DFT (r2SCAN) predicts that LiTl2InF6 (Fm-3m) has an average QTAIM atomic volume of Li of 3.2 Å^3, an average QTAIM atomic volume of Tl of 25.2 Å^3, an average QTAIM atomic volume of In of 10.8 Å^3 and an average QTAIM atomic volume of F of 13.9 Å^3. DFT (r2SCAN) gives Sr3In9Ga2 (Immm) an average QTAIM atomic volume of Sr of 21.0 Å^3, an average QTAIM atomic volume of In of 29.8 Å^3 and an average QTAIM atomic volume of Ga of 24.4 Å^3. DFT (r2SCAN) gives Na2PdH4 (I4/mmm) an average QTAIM atomic volume of Na of 9.5 Å^3, an average QTAIM atomic volume of Pd of 27.0 Å^3 and an average QTAIM atomic volume of H of 11.1 Å^3. r2SCAN+rVV10 gives Ba8SbP3I4 (R-3m) an average QTAIM atomic volume of Ba of 30.5 Å^3, an average QTAIM atomic volume of Sb of 55.8 Å^3, an average QTAIM atomic volume of P of 45.6 Å^3 and an average QTAIM atomic volume of I of 55.9 Å^3. DFT (r2SCAN) gives Mg5Ir2 (P6_3/mmc) an average QTAIM atomic volume of Mg of 6.9 Å^3 and an average QTAIM atomic volume of Ir of 45.7 Å^3. DFT (r2SCAN) predicts that AgIrF5 (C2/c) has an average QTAIM atomic volume of Ag of 19.7 Å^3, an average QTAIM atomic volume of Ir of 12.7 Å^3 and an average QTAIM atomic volume of F of 14.4 Å^3. r2SCAN+rVV10 gives KAuHfTe3 (P2_1/m) an average QTAIM atomic volume of K of 21.3 Å^3, an average QTAIM atomic volume of Au of 24.0 Å^3, an average QTAIM atomic volume of Hf of 14.7 Å^3 and an average QTAIM atomic volume of Te of 39.5 Å^3. DFT (r2SCAN) gives Ni4Pd5Cu (P4/mmm) an average QTAIM atomic volume of Ni of 10.8 Å^3, an average QTAIM atomic volume of Pd of 15.1 Å^3 and an average QTAIM atomic volume of Cu of 11.1 Å^3.